First-principles data

ordered Li3As0.5P0.5 (P-6m2, no. 187) was studied in PET-OMat-S (machine-learned potential), where its volume of the conventional unit cell (8 atoms) equals 122.7 Å³.

Ir1 Mg1 O6 Rh2 (R3, no. 146) was studied in r2SCAN meta-GGA, where its volume of the conventional unit cell (hexagonal axes) equals 316.2 Å³ and its number of atoms in the cell equals 30.

Within DFT (PBEsol), B2 KI is found to have a volume of the conventional unit cell of 75.78 Å³ and a number of atoms in the cell of 2.

Co4 Mn1 Te6 (R-3, no. 148) was studied in PET-OMat-S (machine-learned potential) (remark: not the ground state), where its volume of the conventional unit cell (hexagonal axes) equals 649.6 Å³ and its number of formula units Z equals 3.

Cd1 Pb2 Se2 Te1 (C2, no. 5) was studied in PET-OMAD-S (machine-learned potential), where its volume of the conventional unit cell equals 336.7 Å³ and its number of atoms in the cell equals 12.

Within PET-OMAD-S (machine-learned potential), TiNb2B6 (R-3m) is found to have a volume of the conventional unit cell (hexagonal axes, 27 atoms) of 239.3 Å³.

Al2 Cu1 Pt1 (P4mm, no. 99) was studied in r2SCAN meta-GGA, where its volume of the conventional unit cell equals 57.12 Å³ and its number of formula units Z equals 1.

Within r2SCAN meta-GGA, Ga1 K2 Li3 O4 (P2_1/c, no. 14) is found to have a volume of the conventional unit cell (Z = 4) of 489.2 Å³.

Within r2SCAN+rVV10, SrAl2Se4 (Cccm) is found to have a volume of the conventional unit cell of 742.8 Å³ and a number of formula units Z of 4.

Cu2 Ge1 S3 (Imm2, no. 44) was studied in MACE-MPA-0 (machine-learned potential), where its volume of the conventional unit cell equals 224.0 Å³, its number of formula units Z equals 2 and its volume per atom equals 18.67 Å³.

Within r2SCAN meta-GGA, La2NiIr4Ge3 (P-4m2) is found to have a volume of the conventional unit cell (10 atoms) of 183.0 Å³ and a volume per atom of 18.30 Å³.

wurtzite ZnS was studied in PET-OMAD-S (machine-learned potential), where its volume of the conventional unit cell (4 atoms) equals 76.90 Å³.

K1 Pd1 Rb1 (P6_3/mmc, no. 194) was studied in r2SCAN meta-GGA, where its volume of the conventional unit cell (6 atoms) equals 209.8 Å³.

Within r2SCAN meta-GGA, Hg2 Pd1 Pt1 (I4/mmm, no. 139) is found to have a volume of the conventional unit cell (8 atoms) of 140.5 Å³.

Within r2SCAN+rVV10, C20H30Cl2MnN8O4 (P-1, no. 2) is found to have a volume of the conventional unit cell of 615.6 Å³ and a number of atoms in the cell of 65.

Au2 Ge2 La1 Y1 (P3m1, no. 156) was studied in r2SCAN meta-GGA, where its volume of the conventional unit cell (6 atoms) equals 134.3 Å³.

Within r2SCAN+U+rVV10, FrCrF4 (P-62m) is found to have a volume of the conventional unit cell (Z = 3) of 313.9 Å³.

Within DFT (PBEsol), Ni3 Pd8 Pt1 (P1, no. 1) is found to have a volume of the conventional unit cell of 165.1 Å³ and a number of atoms in the cell of 12.

Within r2SCAN meta-GGA, Ge1 Li1 Mg1 Pd1 (F-43m, no. 216) is found to have a volume of the conventional unit cell (Z = 4) of 239.2 Å³.

Within PET-OMAD-S (machine-learned potential), Pb3 Pd2 (P6_3/mmc, no. 194) is found to have a volume of the conventional unit cell (Z = 2) of 235.7 Å³.

Within PET-OMat-S (machine-learned potential), S2 Sn1 (Fd-3m, no. 227) is found to have a volume of the conventional unit cell (Z = 16) of 1163 Å³.

Mn3 O4 Sr1 (Cm, no. 8) was studied in r2SCAN+U, where its volume of the conventional unit cell (Z = 4) equals 440.0 Å³.

Bi2 S2 Se1 (R-3m, no. 166) was studied in DFT-LDA, where its volume of the conventional unit cell (hexagonal axes, 15 atoms) equals 384.1 Å³.

Cu1 Pt2 Zn1 (Fm-3m, no. 225) was studied in r2SCAN meta-GGA, where its volume of the conventional unit cell (Z = 4) equals 219.1 Å³.

Cd4 Na5 O10 Re1 (C2/m, no. 12) was studied in r2SCAN+rVV10, where its volume of the conventional unit cell (Z = 2) equals 492.8 Å³.

W2Mo (Cmmm) was studied in DFT (PBE), where its volume of the conventional unit cell equals 192.0 Å³ and its number of atoms in the cell equals 12.

N3 Ta2 W1 (P-62m, no. 189) was studied in DFT (PBEsol), where its volume of the conventional unit cell (6 atoms) equals 66.34 Å³ and its volume per atom equals 11.06 Å³.

Within DFT (PBE), B1 Hf2 Lu2 S3 (P-3m1, no. 164) is found to have a volume of the conventional unit cell (Z = 1) of 142.0 Å³ and a volume per atom of 17.75 Å³.

Cr1 Ir1 Ru5 Ti1 (Amm2, no. 38) was studied in HSE06 hybrid DFT, where its volume of the conventional unit cell (Z = 2) equals 214.5 Å³.

Within r2SCAN-L, Ni2STe (P-4m2) is found to have a volume of the conventional unit cell of 75.18 Å³ and a number of formula units Z of 1.

CaRu2 (Fd-3m) was studied in r2SCAN meta-GGA, where its volume of the conventional unit cell (24 atoms) equals 429.8 Å³.

Ge2 N2 O1 (Cmc2_1, no. 36) was studied in vdW-DF, where its volume of the conventional unit cell equals 290.2 Å³, its number of formula units Z equals 4 and its volume per atom equals 14.51 Å³.